ILa<sub>5</sub>Sn<sub>3</sub> in #193 / DFT-r2SCAN / shear elastic modulus 30.8 GPa / Young's modulus 77.1 GPa / Poisson ratio 0.25 / D<sub>calc</sub> 6.57 g/cm3 / bulk modulus (K) 50.7 GPa / universal anisotropy index A^U 0.14
terbium dodecaboride (TbB<sub>12</sub>) in #225 / DFT-r2SCAN / shear elastic modulus 213 GPa / Young's modulus 486 GPa / Poisson ratio 0.14 / D<sub>calc</sub> 4.55 g/cm3 / bulk modulus (K) 225 GPa / universal anisotropy index A^U 0.20; vs observed: density 4.54 g/cm³ (cubic, theoretical density)
Rh<sub>3</sub>ScSi<sub>2</sub> in #74 / DFT-r2SCAN / shear elastic modulus 96.6 GPa / Young's modulus 246 GPa / Poisson ratio 0.27 / D<sub>calc</sub> 7.47 g/cm3 / bulk modulus (K) 175 GPa / universal anisotropy index A^U 0.17